| Crystal | Space group | Functional | Remark | Result |
|---|---|---|---|---|
| amorphous Al2O3–crystalline Hf3AlN4 interface, with 4.5 O/nm² at the interface | - | r²SCAN | a learned potential made the glass | work function of the metal surface exposed by separating the interface 5.394 eV |
| CuZnPtO4 | Imma | r²SCAN | - | hull distance 2 meV per atom; E_coh 4.17 eV per atom; ρ 8.29 g/cc; E_form (SOC) -0.982 eV per atom |
| Cs2RbMg3H9 | R-3m | PET-OMAD-S+D3(BJ) (machine-learned potential) | - | elastic constant C44 19.26 GPa; ω_max(Γ) of the simulation cell 1377 1/cm; CsMgH3–RbMgH3 mixing energy (R-3m endmembers as reference) 0.660 meV per atom; νH 0.196; polycrystalline longitudinal elastic wave velocity vl 4.149 km s⁻¹; polycrystalline shear wave velocity 2.552 km s⁻¹ |
| tetragonal LaPdSb2 | P4/nmm | r²SCAN+rVV10 | - | shear modulus 30.4 GPa; E 79.9 GPa; Poisson's ratio ν 0.31; ρ 7.93 g/cc; bulk modulus under hydrostatic loading 71.5 GPa; Ranganathan–Ostoja-Starzewski anisotropy index 0.07 |
| monoclinic K2BaZn2Se4 | C2/m | r²SCAN+rVV10 | - | electron effective mass mn* (density of states) 0.27 m_e; effective DOS Nc (T = 300 K) 3.6e+18 cm^-3; energy distance from the lowest conduction band to the next 0.44 eV; mh* 0.96 m_e; DOS effective mass m*_DOS (holes) 1.9 m_e; Nv at 300 K 6.5e+19 cm^-3 |
| tetragonal Cu7Ag | P4/mmm | r²SCAN | - | DOS(EF) 0.29 per eV per atom |
| trigonal Sr2Zn2O2TeSe | P3m1 | HSE | - | theoretical VBM–CBM gap 1.94 eV |
| rhombohedral Sr3YIr8 | R3m | r²SCAN | - | unsigned on-site spin magnetic moment (Ir, w/ SOC) 0.00 μB; total spin moment (SOC included) 0.00 μB per formula unit |
| K2PuI4Br2 | C2/m | r²SCAN+rVV10 | - | hull distance 47 meV per atom; E_coh 3.11 eV per atom; ρ 4.60 g/cc; E_form (SOC) -1.520 eV per atom |
| CsPbP | R3m | LAK | - | electron effective mass m* 0.40 m_e |
| tetragonal Y2Ru5InSi2 | P4/mbm | r²SCAN | - | (ρλ)_max (worst transport axis) 34.8 ×10⁻¹⁶ Ω m² |
| KCuF6 | C2/m | r²SCAN | - | magnitude of CQ(Cu) 0.853 MHz; highest-frequency Cu NQR line 0.461 MHz |